Within r²SCAN+rVV10, NbP(001) covered by ScPd3(110) is found to have a smallest cross-interface atomic separation of 2.43 angstrom.